Computed values

crystal  space group  theory  remark  result
Ti4Fe3Re  Im-3m  PBEsol  -  mean atomic volume 13.1 Å³ per atom
antimony thiophosphate (SbPS4)  P-1, No. 2  r2SCAN+D4  without LO-TO splitting  highest Γ-point phonon frequency 589 1/cm